Computed values

ZrTa3Ru4 in Pmmm, 99Ru Mössbauer spectrum by r²SCAN => site-averaged isomer shift δIS (rel. to Ru metal) 0.00 mm/s